Compound; Symmetry; Case; Theory; Result
Pt2PdSi; Cmcm; -; r2SCAN meta-GGA; formation energy -0.58 eV/atom
Rh4ZnGa2Bi; I4/mmm; -; r2SCAN meta-GGA; "ρ 10.29 g/cm3; energy relative to competing phases 69 meV/atom; crystal binding energy relative to isolated atoms 4.42 eV/atom; density of states at the Fermi energy 0.33 per eV per atom"
Cu3Hf3S8; R-3m; -; r2SCAN meta-GGA; magnetic moment per atom 0.00 μB per atom
CaLaCuSeS2; Cmcm; -; r2SCAN meta-GGA; "single-crystal elastic constant C44 6.2 GPa; single-crystal elastic constant C55 29.1 GPa; single-crystal elastic constant C66 27.6 GPa"
La2Pt2Ge; Immm; -; r2SCAN meta-GGA; "EFG Vzz (La) 8.16 ×10²¹ V/m²; La quadrupolar coupling magnitude 40.6 MHz; maximum lanthanum nuclear quadrupole resonance (NQR) frequency 8.66 MHz; EFG Vzz (Ge) -8.80 ×10²¹ V/m²; Ge-site field-gradient asymmetry parameter 0.46"
SOI2; P2_1/c; external pressure of 1 GPa; DD-PBE0; theoretical Eg^dir 1.872 eV
LiCaN; Pnma; -; r2SCAN meta-GGA; "ρ 2.39 g/cm3; energy relative to competing phases -37 meV/atom; crystal binding energy relative to isolated atoms 3.59 eV/atom"
Y3Pt2Ga9; Immm; -; r2SCAN meta-GGA; "NN Ga–Ga separation 2.50 angstrom; Pt–Ga nearest-neighbor distance 2.53 angstrom; Y–Ga nearest-neighbor distance 3.01 angstrom"
NaIn2GaI4; P2/m; -; DFT (PBEsol); lowest optical phonon frequency at Γ (imaginary shown as negative) 23.12 cm-1
PtVO4; I41md; at 600 K; r2SCAN meta-GGA; "a-axis lattice thermal conductivity 8.5 W m⁻¹ K⁻¹; κL along b 8.5 W m⁻¹ K⁻¹; c-axis phonon thermal conductivity kph 13 W m⁻¹ K⁻¹"
C30H30ClNO6S; P1; -; r2SCAN+rVV10; theoretical energy gap 2.83 eV
YNi4Zn8; I4/mmm; -; r2SCAN meta-GGA; "intensity reflection coefficient at 450 nm 55 %; intensity reflection coefficient at 550 nm 57 %; intensity reflection coefficient at 633 nm 55 %; intensity reflection coefficient at 650 nm 55 %"
Cu3Tl2SeS; R3m; -; DFT (PBEsol); "ρ 8.568 g/cm3; mean nearest-neighbour (NN) spacing 2.413 angstrom; a 5.750 angstrom; c-axis lattice parameter 14.43 angstrom; mean distance d_avg of the 2 nearest atoms from the Cu site 2.259 angstrom"
LaBiOS2; P4/nmm; -; r2SCAN shifted to the HSE06 gap + SOC; "theoretical energy difference ΔE (absorption onset minus band gap) 0.00 eV; absorption threshold for vertical transitions at α = 10 μm⁻¹ 1.15 eV; 589 nm absorption coefficient due to k-conserving transitions 45 per μm; η_max of an ideal 0.5 μm thick solar cell (direct transitions only) 23.3 %"
LaScGe2O7; C2; -; r2SCAN meta-GGA; "Froehlich coupling parameter of the electron polaron 2.18; electron-polaron binding energy Eb 141 meV; polaron effective mass m*p (electron) 0.78 m_e; mean energy of the longitudinal polar phonons 63 meV"
TiSb3(PO4)6; R3; -; r2SCAN+U; "single-crystal elastic constant C11 109 GPa; single-crystal elastic constant C12 17.0 GPa; single-crystal elastic constant C13 39.5 GPa; single-crystal elastic constant C33 83.8 GPa; single-crystal elastic constant C44 54.7 GPa; single-crystal elastic constant C14 -4.9 GPa"